First-principles data

When tetragonal Sr2Ga7Ge (P-4m2) is calculated with r²SCAN+rVV10, the unit cell volume is 209.0 Å³ and the number of formula units Z is 1.

When cubic potassium tantalum oxide is calculated with B3LYP, the unit cell volume is 64.78 Å³ and the number of formula units Z is 1.

When Sr3NiGa10 (Pmmm) is calculated with r2SCAN, the unit cell volume is 295.8 Å³, the number of atoms in the cell is 14 and the volume per atom is 21.13 Å³.

When cubic ordered Mg0.25Zn0.75Te (P-43m) is calculated with r2SCAN, the unit cell volume is 238.8 Å³ and the number of atoms in the cell is 8.

When MnHg4O5 (P3m1) is calculated with PBE+U, the unit cell volume (Z = 2) is 352.8 Å³.

We ran MACE-MPA-0 (machine-learned potential) on monoclinic Cs4Pd2Te3Se (Pm) and found that its unit cell volume is 381.4 Å³ and its number of formula units Z is 1.

When hexagonal LaVGe3 (P63/mmc) is calculated with r²SCAN+rVV10, the unit cell volume (Z = 2) is 194.8 Å³.

We ran LDA on AuF (Fm-3m) and found that its unit cell volume (Z = 4) is 115.8 Å³.

We ran LDA on tetragonal Pb3In2O5Se (P4/mmm) and found that its unit cell volume is 184.6 Å³ and its number of formula units Z is 1.

When monoclinic ordered Bi2Se0.5Te2.5 (C2/m) is calculated with r2SCAN, the unit cell volume is 723.9 Å³, the number of atoms in the cell is 20 and the volume per atom is 36.20 Å³.

We ran PBEsol on cubic RhAl (rhodium aluminide) (P213) and found that its unit cell volume (Z = 4) is 109.1 Å³.

We ran rev-vdW-DF2 on rhombohedral Hf3Si3N8 (R-3m) and found that its unit cell volume (hexagonal axes, Z = 3) is 453.2 Å³.